First-principles data

Crystal & Space group & Functional & Result \\
\hline
chromium gallium carbide MAX phase & - & PBEsol & volume of the unit cell 86.08 Å³; number of atoms in the cell 8; volume per atom 10.76 Å³ \\
Bi2Se2S & #166 & r2SCAN+rVV10 & volume of the unit cell (hexagonal axes) 420.9 Å³; number of formula units Z 3 \\
potassium fluoride & #194 & PBEsol & volume of the unit cell (4 atoms) 74.39 Å³ \\
NaAlPo2 & I4/mcm & PBEsol & volume of the unit cell 482.8 Å³; number of formula units Z 4 \\
niobium chromium iron boride Nb4CrFeB4 & #83 & PBEsol & volume of the unit cell (Z = 1) 111.4 Å³; volume per atom 11.14 Å³ \\
TiPt3S6Se2 & P3m1 & r2SCAN+D3(BJ) & volume of the unit cell (Z = 1) 236.4 Å³ \\
InB2N3 & #36 & SevenNet-l3i5 (machine-learned potential) & volume of the unit cell (Z = 4) 202.3 Å³ \\
CoNiGeSi & P21/m & PET-OMat-S (machine-learned potential) & volume of the unit cell (8 atoms) 102.1 Å³ \\
intermetallic NaMgPb & #189 & r²SCAN & volume of the unit cell 234.3 Å³; number of atoms in the cell 9 \\
barium cadmium oxide BaCdO2 & #123 & OFR2 & volume of the unit cell 68.55 Å³; number of atoms in the cell 4; volume per atom 17.14 Å³ \\
intermetallic BaLa8 & #147 & r2SCAN+rVV10 & volume of the unit cell 2156 Å³; number of atoms in the cell 54 \\
LuSBr & #14 & r²SCAN & volume of the unit cell (12 atoms) 295.9 Å³ \\
Cd4Zn2S3Se3 & #156 & Stillinger-Weber (force field) & volume of the unit cell 294.1 Å³; number of atoms in the cell 12 \\
intermetallic ZrTaNb2 & #225 & HSE06 & volume of the unit cell (Z = 4) 302.2 Å³ \\
intermetallic Ti3Au & #123 & MS-PBEl & volume of the unit cell (Z = 1) 68.08 Å³ \\
intermetallic MgCoGa & #129 & r²SCAN & volume of the unit cell 93.90 Å³; number of formula units Z 2; volume per atom 15.65 Å³ \\